Simulation summary

compound	symmetry	method	remark	result
AlIn3P2As2	Fmm2	PET-OMAD-S+D3(BJ) (machine-learned potential)	-	unit-cell volume 787.5 Å³; number of formula units Z 4
PbSnSSe	R3m	HSE06	-	unit-cell volume (hexagonal axes) 650.2 Å³; number of formula units Z 6
W2V3C5	P-6m2	r2SCAN+rVV10	-	unit-cell volume (10 atoms) 96.81 Å³; volume per atom 9.681 Å³
MoVS2Se2	P-6m2	HSE06+D3(BJ)	-	unit-cell volume 105.4 Å³; number of formula units Z 1
Lu2S2Te	Immm	r2SCAN	-	unit-cell volume (10 atoms) 282.6 Å³
Ag3Pd3Sn2	Pm	SevenNet-0 (machine-learned potential)	-	unit-cell volume 143.5 Å³; number of atoms in the cell 8
Sc4PdPt2Ga	R-3m	HSE06	-	unit-cell volume (hexagonal axes, 24 atoms) 433.8 Å³; volume per atom 18.07 Å³
Y3NiHfN5	P-1	r2SCAN	-	unit-cell volume (40 atoms) 508.8 Å³
CaPdSn	P4/nmm	HISS	-	unit-cell volume (Z = 2) 148.9 Å³
Li2HgSiS3Se	P1	HSE06	-	unit-cell volume 173.8 Å³; number of atoms in the cell 8
Cr2Fe2C	P4/mmm	PBE	doubtful	unit-cell volume 51.96 Å³; number of atoms in the cell 5
Sc5Pd4Al	P4/mmm	PET-OMat-S (machine-learned potential)	-	unit-cell volume 185.0 Å³; number of formula units Z 1